Calculated properties

Compound, Symmetry, Theory, Result
BP₂Zr₆, "P6̄2m, hexagonal", DFT-r2SCAN, unscreened Drude plasma energy 2.41 eV; minimum unscreened plasma energy over polarizations 1.46 eV; energy of the lowest plasmon mode 18.32 eV; solar absorptance of an opaque sample 44 %; luminous transmittance of a 10 nm thick film 20 %; hyperbolic bandwidth 0.07 eV
Al₇Pd₅Y, "Imm2, orthorhombic", DFT-r2SCAN, unscreened Drude plasma energy 3.18 eV; minimum unscreened plasma energy over polarizations 2.46 eV; energy of the lowest plasmon mode 15.52 eV; −Re(ε)/Im(ε) at a wavelength of 633 nm 0.39; solar absorptance of an opaque sample 38 %; luminous transmittance of a 10 nm thick film 31 %
AuIrLa₂, "P2₁/m, monoclinic", DFT-r2SCAN, unscreened Drude plasma energy 3.85 eV; minimum unscreened plasma energy over polarizations 3.47 eV; energy of the lowest plasmon mode 11.56 eV; solar absorptance of an opaque sample 47 %; luminous transmittance of a 10 nm thick film 25 %; hyperbolic bandwidth 0.00 eV
S₃Sc₆Se₂Te, "C2/m, monoclinic", DFT-r2SCAN, unscreened Drude plasma energy 3.05 eV; minimum unscreened plasma energy over polarizations 1.77 eV; energy of the lowest plasmon mode 18.71 eV; −Re(ε)/Im(ε) at a wavelength of 633 nm 0.42; solar absorptance of an opaque sample 48 %; luminous transmittance of a 10 nm thick film 53 %
SnTa₃, "P4/mmm, tetragonal", DFT-r2SCAN, unscreened Drude plasma energy 4.04 eV; minimum unscreened plasma energy over polarizations 3.76 eV; energy of the lowest plasmon mode 19.77 eV; solar absorptance of an opaque sample 43 %; luminous transmittance of a 10 nm thick film 19 %; hyperbolic bandwidth 0.00 eV
HfNiCuAl, P63mc, DFT-r2SCAN, unscreened Drude plasma energy 3.34 eV; minimum unscreened plasma energy over polarizations 2.47 eV; energy of the lowest plasmon mode 15.23 eV; solar absorptance of an opaque sample 50 %; luminous transmittance of a 10 nm thick film 25 %; hyperbolic bandwidth 0.00 eV
ScMgRh2, P4/mmm, DFT-r2SCAN, unscreened Drude plasma energy 5.63 eV; minimum unscreened plasma energy over polarizations 5.44 eV; energy of the lowest plasmon mode 9.44 eV; −Re(ε)/Im(ε) at a wavelength of 633 nm 0.45; solar absorptance of an opaque sample 39 %; luminous transmittance of a 10 nm thick film 35 %
Al₃BiPd₁₂, "P4/mmm, tetragonal", DFT-r2SCAN, unscreened Drude plasma energy 3.47 eV; minimum unscreened plasma energy over polarizations 3.06 eV; −Re(ε)/Im(ε) at a wavelength of 633 nm 0.19; solar absorptance of an opaque sample 37 %; luminous transmittance of a 10 nm thick film 16 %; hyperbolic bandwidth 0.00 eV
NiWZr₂, "P4/mmm, tetragonal", DFT-r2SCAN, unscreened Drude plasma energy 4.74 eV; minimum unscreened plasma energy over polarizations 4.42 eV; energy of the lowest plasmon mode 19.31 eV; −Re(ε)/Im(ε) at a wavelength of 633 nm 0.08; solar absorptance of an opaque sample 38 %; luminous transmittance of a 10 nm thick film 20 %
Mo₁₅Ti, "Cmmm, orthorhombic", DFT-r2SCAN, unscreened Drude plasma energy 7.43 eV; minimum unscreened plasma energy over polarizations 7.20 eV; energy of the lowest plasmon mode 11.16 eV; −Re(ε)/Im(ε) at a wavelength of 633 nm 0.02; solar absorptance of an opaque sample 33 %; luminous transmittance of a 10 nm thick film 14 %
CaRh₆Se₈, "R3̄, rhombohedral", DFT-r2SCAN, unscreened Drude plasma energy 1.73 eV; minimum unscreened plasma energy over polarizations 1.53 eV; energy of the lowest plasmon mode 19.71 eV; solar absorptance of an opaque sample 51 %; luminous transmittance of a 10 nm thick film 29 %; hyperbolic bandwidth 0.00 eV
NbNi₃Pd₂, "Cmmm, orthorhombic", DFT-r2SCAN, unscreened Drude plasma energy 3.65 eV; minimum unscreened plasma energy over polarizations 3.01 eV; −Re(ε)/Im(ε) at a wavelength of 633 nm 0.03; solar absorptance of an opaque sample 35 %; luminous transmittance of a 10 nm thick film 11 %; hyperbolic bandwidth 0.00 eV